| compound | symmetry | case | functional | remark | result |
|---|---|---|---|---|---|
| Na2TiVO5 | Cmc21 | - | r2SCAN+U | - | formation energy -2.6 eV/atom |
| BaMgAg2In2 | P-3m1 | - | r2SCAN | - | resistivity times mean free path along worst axis 66.8 ×10⁻¹⁶ Ω m² |
| MgCrSiO5 | C2/c | - | r2SCAN+U | - | electron density of states mass 2.2 m_e; effective density of conduction states at 300 K 8e+19 per cm³; distance to the next conduction band of its spin 1.41 eV; hole mass 2.0 m_e; hole density of states mass 6.8 m_e; effective density of valence states at 300 K 4.4e+20 per cm³ |
| MoRu2Ni2 | I4mm | (110) surface, 5.5 Å film | v2-sregTM | - | density of states within about 0.2 eV of the Fermi level 1.265 states/eV per atom |
| Sr4NiSb3O12 | Im-3m | - | r2SCAN+U | - | log moment slope with log volume 0.14; hydrostatic bulk modulus 148 GPa |
| Rh3PtGe2 | Pmc21 | - | r2SCAN | - | electrons per atom (filled shells, Rh 4d) 8.4; band centre from the Fermi level (filled shells, Rh 4d) -2.66 eV; electrons per atom (filled shells, Pt 5d) 9.0; band centre from the Fermi level (filled shells, Pt 5d) -3.67 eV; electrons per atom (filled shells, Ge 4s) 1.3; band centre from the Fermi level (filled shells, Ge 4s) -9.87 eV |
| Cu2STe | P-4m2 | - | LDA | - | lowest optical phonon at the zone centre (negative if imaginary) 53.07 cm⁻¹ |
| Ba3CaPt | P41 | - | r2SCAN | - | electrons per atom (filled shells, Ba 5p) 6.0; band centre from the Fermi level (filled shells, Ba 5p) -14.47 eV; electrons per atom (filled shells, Pt 5d) 9.5; band centre from the Fermi level (filled shells, Pt 5d) -3.22 eV |
| CaAl4 | I4/mmm | elements: metals | r2SCAN | - | energy of the cheapest swap of two unlike atoms 2.79 eV |
| La2AgCu | P4/mmm | - | GAM | - | volume 28 Å³/atom |
| MnNiSi2 | P21 | - | r2SCAN | metallic, and in good metals electrons carry most of the heat | bulk over shear modulus 1.68; longitudinal sound speed 7.29 km/s; transverse sound speed 4.20 km/s; mean sound speed 4.66 km/s; Debye temperature 619 K; minimum lattice thermal conductivity 1.7 W/(m K) |
| Ga2Al2AsSb3 | P3m1 | neutral Va_Sb center (next to 1 Al and 3 Ga), 32 atoms per supercell | r2SCAN+SOC | - | density of states within about 0.4 eV of the Fermi level 0.090 states/eV per atom |
| Au3PSe4 | Pmn21 | - | GW (G₀W₀@r2SCAN) | - | calculated band gap 0.9 eV |
| C10H11ClO4S | P21 | - | r2SCAN+rVV10 | - | quadrupole coupling size (Cl) 71.6 MHz; highest NQR line (Cl) 35.8 MHz |
| Ba3Pt2Sb3 | Cmcm | - | r2SCAN+rVV10 | - | elastic constant (C44) 29.9 GPa; elastic constant (C55) 32.4 GPa; elastic constant (C66) 16.8 GPa |
| Y2MgFe2 | P4/mbm | - | r2SCAN | - | electrons per atom (filled shells, Y 4d) 2.4; band centre from the Fermi level (filled shells, Y 4d) -1.72 eV; electrons per atom (filled shells, Fe 3d) 6.8; band centre from the Fermi level (filled shells, Fe 3d) -2.43 eV |
| Y2PtCu | Amm2 | - | HSE06 | doubtful: it includes the strain energy of another functional's geometry | formation energy -0.9 eV/atom |
| Al2SbTe4 | P4/nnc | - | r2SCAN+rVV10 | - | energy above hull 0.0 meV/atom; cohesive energy 3.31 eV/atom; density 4.98 g/cm³; formation energy with spin-orbit coupling -0.401 eV/atom |
| Cd2Sn3O8 | C2/m | - | r2SCAN | - | formation energy -1.7 eV/atom |
| Cd2SiS4 | I-4 | - | r2SCAN | - | formation energy -0.8 eV/atom |
| InAlAs2 | R3m | - | r2SCAN+rVV10 | - | bulk modulus 68 GPa |
| MgZn3S4 | I-42m | - | r2SCAN shifted to the HSE06 gap | - | refractive index at long wavelengths 2.20; electronic permittivity 4.85; refractive index at 589 nm 2.28; birefringence at long wavelengths 0.000; birefringence at 589 nm 0.000; Abbe number 21 |
| LaCuSb2 | P4/nmm | (001) surface, ending in half a plane of Sb over La | r2SCAN+rVV10 | - | surface energy 1.1 J/m2 |
| Ba3Nb2O8 (0001)/WSe2 (0001) | - | - | r2SCAN+rVV10 | - | work of separation 0.326 J/m²; shortest distance across 3.56 Å; interface dipole -0.457 eV |
| V2CoGa | P4/mmm | neutral Co_Ga center, 32 atoms per supercell | r2SCAN | - | mean outward shift of the defect site's first shell of neighbours -0.049 Å; largest shift of a host atom 0.087 Å |
| Rb2Zn3SiP4 | C222 | - | r2SCAN | - | energy above hull 18 meV/atom; cohesive energy 2.89 eV/atom; density 3.82 g/cm³ |
| RbNbBr6 | F-43m | - | r2SCAN+rVV10 shifted to the HSE06 gap | - | refractive index at long wavelengths 2.15; electronic permittivity 4.64; refractive index at 589 nm 2.50; onset of direct absorption at 1 per μm 2.33 eV; calculated onset above band gap 0.13 eV; onset of direct absorption at 10 per μm 2.69 eV |
| (H3O)Nd(SO4)2 | P21/c | - | r2SCAN+rVV10 | - | rms displacement at 298 K (S, a) 0.092 Å; rms displacement at 298 K (S, b) 0.080 Å; rms displacement at 298 K (S, c) 0.082 Å; rms displacement at 298 K (O, a) 0.119 Å; rms displacement at 298 K (O, b) 0.114 Å; rms displacement at 298 K (O, c) 0.112 Å |
| LaScS3 | Pnma | - | r2SCAN | - | density 4.07 g/cm³; energy above competing phases -26 meV/atom; cohesive energy 5.75 eV/atom |
| Sr3Co2Sn7 | Cmmm | - | r2SCAN | - | log moment slope with log volume 3.35; hydrostatic bulk modulus 54.6 GPa |
| RhO(OH) | R3m | - | r2SCAN+rVV10 | - | magnetic moment 0.0 μB/atom |
| Ba2MnSe3 | Pnma | T = 300 K | r2SCAN+rVV10 | - | lattice thermal conductivity 1.9 W/(m K); isotopically pure lattice thermal conductivity 1.9 W/(m K); lattice thermal conductivity in 100 nm grains 1.4 W/(m K); lattice thermal diffusivity 1.4 mm²/s; isochoric heat capacity 1.34 MJ/(m³ K); heat capacity weighted anharmonic linewidth percent of frequency 1.3 |